Calculated properties

hexagonal CrH (P63/mmc) by revTPSS => conventional cell volume 26.32 Å³, number of formula units Z 2